First-principles data

When trigonal Co2RhIr2 in P-3m1, No. 164 is calculated with DFT-r2SCAN, the average interband dielectric loss factor ε″ over the 800–2500 nm band is 84.
We ran r²SCAN+rVV10 on monoclinic LiTl3U2S6 in C2/m, No. 12 and found that its U–S nearest-neighbor distance is 2.69 Å, its Li–S nearest-neighbor distance is 2.76 Å and its Tl–S nearest-neighbor distance is 3.17 Å.
We ran r²SCAN+rVV10 on P-3m1 CaMg2Sb2(0001) on R-3m GeSb2Te4(0001) and found that its W_sep is 0.395 J m⁻², its shortest interatomic distance across the interface is 2.92 Å and its interface dipole (ID) is -0.0891 eV.
When orthorhombic ordered ScGa0.5Al1.5 in Fmmm, No. 69 is calculated with DFT-r2SCAN, the scandium 3d occupation number per atom is 2.0, the mean energy of the filled scandium 3d states measured from the Fermi level is -1.81 eV, the gallium 4s occupation number per atom is 1.0, the mean energy of the filled gallium 4s states measured from the Fermi level is -7.33 eV, the gallium 4p occupation number per atom is 2.4 and the mean energy of the filled gallium 4p states measured from the Fermi level is -3.35 eV.
When cubic Rb3AsSe16 in Fd-3, No. 203 is calculated with r²SCAN+rVV10, the elastic stiffness C11 is 35.7 GPa, the elastic stiffness C12 is 11.9 GPa and the elastic stiffness C44 is 6.3 GPa.
When nitrogen-site carbon in trigonal SrMg2N2 in P-3m1, No. 164 is calculated with r²SCAN with HSE06 band edges, the emission linewidth at 300 K for hole capture by the -1 charge state is 0.44 eV.
We ran r²SCAN+rVV10 on monoclinic PbIn2I2Cl2 in C2/m, No. 12 and found that its formation energy is -0.85 eV/atom.
We ran r²SCAN with spin–orbit coupling on Cu2ZnSnTe2Se2 in Fmm2 (remark: The undoped crystal's own electrons and holes change the coefficient by 10 μV/K or more up to 10²⁰ per cm³ at 300 K, up to 10²⁰ at 600 K and up to 10²¹ at 900 K, and the second set's often at heavier doping and lower temperature too. Those values hang on the overlap, and on giving electrons and holes the same relaxation time. r2SCAN can close a real gap. HSE06 gives these bands a gap of 0.19 eV) and found that its Seebeck coefficient Sa of the undoped material at 300 K is 36 μV K⁻¹, its Seebeck coefficient Sa of the undoped material at 600 K is 41 μV K⁻¹, its Seebeck coefficient Sa of the undoped material at 900 K is 40 μV K⁻¹, its b-axis Seebeck coefficient αb (undoped, T = 300 K) is -28 μV K⁻¹, its b-axis Seebeck coefficient αb (undoped, T = 600 K) is -49 μV K⁻¹ and its b-axis Seebeck coefficient αb (undoped, T = 900 K) is -62 μV K⁻¹.
We ran DFT-r2SCAN on hexagonal YAuGe in P6_3mc, No. 186 and found that its compression modulus is 100 GPa.
When orthorhombic Sc2Se2S in Immm, No. 71 is calculated with DFT-r2SCAN, the formation energy is -2.01 eV/atom.
When cubic Ca3AsI3 in I4_132, No. 214 is calculated with r²SCAN+rVV10, the net magnetization is 0.00 Bohr magnetons per atom.
We ran r²SCAN shifted to the HSE06 gap on monoclinic Li5V2N5 in C2/m, No. 12 and found that its theoretical offset of the absorption onset above the band gap is 0.40 eV, its direct absorption onset at α = 10 μm⁻¹ is 2.94 eV, its α at 589 nm (direct transitions only) is 0.00 per μm and its ideal PCE at 0.5 μm absorber thickness (direct transitions only) is 6.7 %.
When Se on S's site in Co3InSnS2 in R-3m (in the growth that favours it most) is calculated with r²SCAN with HSE06 band edges, the ΔEf(q = 0) with the Fermi energy at the VBM is 0.39 eV.
We ran DFT-r2SCAN on monoclinic La3Ni3Ge in C2/m, No. 12 and found that its imaginary part of the dielectric constant due to interband transitions at 0.5 eV is 87, its imaginary part of the dielectric constant due to interband transitions at 0.75 eV is 53, its imaginary part of the dielectric constant due to interband transitions at 1 eV is 40, its imaginary part of the dielectric constant due to interband transitions at 1.25 eV is 32, its imaginary part of the dielectric constant due to interband transitions at 1.5 eV is 26 and its imaginary part of the dielectric constant due to interband transitions at 2 eV is 19.
We ran DFT-HSE06 on a defect pair of zinc-site magnesium and a zinc antisite on the gallium site in monoclinic InGaZnO4 in P2/m, No. 10 (ordered arrangement of the alloy atoms) and found that its E_bind (Mg_Zn^{×} + Zn_Ga^{×} → (Mg_Zn-Zn_Ga)^{×}, > 0 is attractive) is 0.04 eV and its E_bind (Mg_Zn^{×} + Zn_Ga′ → (Mg_Zn-Zn_Ga)′, > 0 is attractive) is 0.04 eV.
We ran DFT-r2SCAN on orthorhombic In2SnO5 in Cmcm, No. 63 and found that its wavenumber of the most intense Raman band is 464 cm-1, its percentage of the total Raman spectral area in the strongest line is 16, its scattering efficiency of the strongest Raman-active phonon is 29 ×10⁻⁹ per cm per sr, its Raman efficiency summed over all modes is 180 ×10⁻⁹ per cm per sr and its average ion-clamped dielectric constant is 3.89.